Calculated properties

triclinic KVHBP2O9 in P-1; r²SCAN+U; width of the fully spin-polarized energy window below the VBM 1.79 eV; spin splitting between the conduction band edges 1.31 eV
SrCeInBr6 in P-31c; r²SCAN+U; width of the fully spin-polarized energy window below the VBM 0.20 eV; spin splitting between the conduction band edges 0.85 eV
monoclinic RbCr5Se8 in C2/m; DFT (r2SCAN); width of the fully spin-polarized energy window below the VBM 0.29 eV; spin splitting between the conduction band edges 0.73 eV
monoclinic Cs3Ag2PuCl8 in C2/m; r²SCAN+U; width of the fully spin-polarized energy window below the VBM 0.53 eV; spin splitting between the conduction band edges 1.57 eV
hexagonal Eu(ClO4)3 in P6_3/m; DFT (r2SCAN); width of the fully spin-polarized energy window below the VBM 0.06 eV; spin splitting between the conduction band edges 4.16 eV
orthorhombic RePOCl8 in Pnma; r²SCAN+rVV10; width of the fully spin-polarized energy window below the VBM 1.03 eV; spin splitting between the conduction band edges 0.72 eV
ferrobustamite (Ca5FeSi6O18); r²SCAN+U; width of the fully spin-polarized energy window below the VBM 1.24 eV; spin splitting between the conduction band edges 0.01 eV
CaEu(CN2)Br2 in Cm; DFT (r2SCAN); width of the fully spin-polarized energy window below the VBM 3.29 eV; spin splitting between the conduction band edges 0.27 eV